Simulation summary

* SrCaHf₂O₆ (#44): r²SCAN averaged LO-phonon energy ELO 60 meV
* tetragonal sodium thiophosphate: r²SCAN averaged LO-phonon energy ELO 27 meV
* Bi₂Se₂S (#160): r²SCAN+rVV10 and r²SCAN averaged LO-phonon energy ELO 21 meV
* Hg₂Mo₂O₇ (#2): r²SCAN averaged LO-phonon energy ELO 50 meV
* SrPdTeO₆ (#149): r²SCAN averaged LO-phonon energy ELO 49 meV
* InAsS₃ (#36): r²SCAN+rVV10 and r²SCAN averaged LO-phonon energy ELO 29 meV
* Ag₂CdSiSe₂S₂ (#5): r²SCAN averaged LO-phonon energy ELO 26 meV
* α-Zr₂N₂S: r²SCAN averaged LO-phonon energy ELO 65 meV
* orthorhombic AgSCN (Pnnm): r²SCAN averaged LO-phonon energy ELO 13 meV